Formula  Space group  Case  Functional  Remark  Result
2H-SiC  -  V_Si  r2SCAN with HSE06 band edges  -  no. of unpaired electrons for defect charge +2 0.00; no. of unpaired electrons for defect charge +1 1; no. of unpaired electrons for defect charge -1 3; no. of unpaired electrons for defect charge -2 2; no. of unpaired electrons for defect charge -3 1; no. of unpaired electrons for defect charge -4 0.00
wurtzite-stannite Cu₂CdGeS₄  Pmn2₁  In_Cd  r2SCAN with HSE06 band edges  -  no. of unpaired electrons for defect charge +1 0.00; no. of unpaired electrons for defect charge 0 1
MoTeO₆  R-3  Moᵢ  r2SCAN with HSE06 band edges  further charges may be stable  no. of unpaired electrons for defect charge +6 0.00; no. of unpaired electrons for defect charge +5 1; no. of unpaired electrons for defect charge +4 0.00; no. of unpaired electrons for defect charge +2 0.00
Ruddlesden-Popper SrLa₂Al₂O₇  -  Sr_La  r2SCAN with HSE06 band edges  further charges may be stable  no. of unpaired electrons for defect charge 0 1; no. of unpaired electrons for defect charge -1 0.00
monoclinic AgSbS₂  C2/c  Sb_Ag, site 4e at 0 0.49 0.25  r2SCAN with HSE06 band edges  -  no. of unpaired electrons for defect charge +2 0.00; no. of unpaired electrons for defect charge 0 0.00; no. of unpaired electrons for defect charge -1 1; no. of unpaired electrons for defect charge -2 0.00
Mg3HgTe4  P-43m  Te on Hg's site  r2SCAN+rVV10 with HSE06 band edges  further charges may be stable  no. of unpaired electrons for defect charge +2 0.00; no. of unpaired electrons for defect charge +1 1; no. of unpaired electrons for defect charge 0 0.00; no. of unpaired electrons for defect charge -2 0.00
SrCaP₂  P-62m  As_P, site 2e at 0 0 0.19  r2SCAN+rVV10 with HSE06 band edges  -  no. of unpaired electrons for defect charge 0 0.00; no. of unpaired electrons for defect charge -1 1
BaGeSi₃O₉  P-6c2  N_O, site 6k at 0.41 0.26 0.25  r2SCAN with HSE06 band edges  -  no. of unpaired electrons for defect charge +2 1; no. of unpaired electrons for defect charge +1 0.00; no. of unpaired electrons for defect charge 0 1; no. of unpaired electrons for defect charge -1 0.00